Ag$_3$Co$_6$Ru (P3m1)
functional: r2SCAN
remark: another spin order may be lower
magnetic moment: 10.67 μB/formula unit

Zn$_8$Ge$_8$Sb$_{15}$P (C2)
functional: HSEsol
magnetic moment: 0.00 μB/formula unit

Cu$_2$Ni$_4$Co (C2/m)
functional: HSE06
remark: doubtful: the cell isn't fully relaxed; another spin order may be lower
magnetic moment: 5.19 μB/formula unit

Ce$_2$Ba$_2$O$_5$ (Pbam)
functional: r2SCAN+U
remark: the magnetic order is undecided
magnetic moment per formula unit: 0.00 μB

Pt$_3$FeV$_2$ (Cmmm)
functional: PBEsol
remark: not the ground state
net magnetic moment: 1.93 μB per formula unit

Sn$_2$CoMnO$_6$ (R3)
functional: PBEsol
remark: not the ground state
total magnetic moment per formula unit: 7.75 μB

Al$_2$Nb$_3$ZrC$_2$ (P3m1)
functional: PBEsol
net magnetic moment: 0.00 μB per formula unit

Mn$_3$Li$_2$F$_8$ (R$\bar{3}$m)
functional: LDA (VWN)
magnetic moment: 15.00 μB per formula unit

Hf2Zr2TiC3N2 (C2/m)
functional: r2SCAN
magnetic moment: 0.00 μB per formula unit

rock-salt mercury oxide
functional: optB86b-vdW
net moment per formula unit: 0.00 μB

Bi$_4$LiS$_7$ (Cm)
functional: r2SCAN+rVV10
total spin moment: 0.00 μB/formula unit

MoW$_2$N$_6$ (I4$_1$/amd)
functional: r2SCAN
total magnetic moment: 0.00 μB per formula unit

PuCs$_2$O$_5$ (P4/mmm)
functional: r2SCAN+rVV10
total spin moment: 0.00 μB/formula unit

Sr$_6$AlZr$_2$Ge$_2$TaO$_{18}$ (I4/m)
functional: r2SCAN
magnetic moment: 0.00 μB per formula unit

IrCsF$_6$ (R$\bar{3}$m)
functional: LDA
remark: another spin order may be lower
net magnetic moment: 2.0 μB/formula unit

Mo$_2$NdO$_7$ (Cmcm)
functional: r2SCAN
remark: 4f moments left out
total magnetic moment: 0.00 μB per formula unit

MnLa$_2$O$_2$Se$_2$ (Cmc2$_1$)
functional: r2SCAN
magnetic moment: 0.00 μB per formula unit

Li$_2$Si (R$\bar{3}$m)
functional: r2SCAN
net magnetic moment: 0.00 μB per formula unit

Ni$_2$RuFe (Fm$\bar{3}$m)
functional: LDA
remark: not the ground state; doubtful
total magnetic moment: 1.36 μB per formula unit

CsLaTe2 (C2/m)
functional: r2SCAN+rVV10
total magnetic moment: 0.00 μB per formula unit

FePd6Cu2 (C2/m)
functional: r2SCAN
net moment: 5.0 μB/formula unit

Al$_3$CrHf$_2$ (P6$_3$/mmc)
functional: r2SCAN
magnetic moment: 2.33 μB per formula unit

RhZrAs (Pnma)
functional: r2SCAN
total spin moment: 0.00 μB per formula unit

In$_7$Mg$_8$BiSe$_{16}$S$_4$ (P3m1)
functional: HSE06+D3
magnetic moment: 0.00 μB/formula unit

SnAl$_2$O$_5$ (P2/m)
functional: r2SCAN+rVV10
magnetic moment per formula unit: 0.00 μB

SnAlTa$_6$ (Pm$\bar{3}$)
functional: PBEsol
magnetic moment: 0.00 μB/formula unit

Ir$_3$Cr (P2/m)
functional: r2SCAN
remark: not the ground state
total spin moment: 0.00 μB/formula unit

Cu$_{17}$Te$_3$S$_{10}$ (C2)
functional: r2SCAN
magnetic moment per formula unit: 0.00 μB

Fe$_9$Ca$_4$O$_{17}$ (C2)
functional: HSE06
remark: the magnetic order is undecided
net magnetic moment: 14.00 μB per formula unit

LiTi2Al5 (I4/mmm)
functional: r2SCAN
total magnetization per formula unit: 0.00 μB

FeAuBaAs$_2$ (F222)
functional: PBE
total magnetic moment per formula unit: 0.00 μB

Cr5Al2C3 (R-3m)
functional: r2SCAN
net moment: 0.00 μB/formula unit